DFT results

PBEsol run on W3Ir [Pm-3n, cubic] finished: volume of the unit cell (8 atoms) = 122.8 Å³
PBE run on V2S5 (vanadium pentasulfide) [I4/mmm, tetragonal] finished: unit cell volume = 409.7 Å³, number of formula units Z = 2
r²SCAN run on TaNi2Zn [P4/mmm, tetragonal] finished: unit cell volume = 51.23 Å³, number of atoms in the cell = 4, volume per atom = 12.81 Å³
HSE06 run on Pt [I4/mmm] finished: unit cell volume (2 atoms) = 30.61 Å³, volume per atom = 15.31 Å³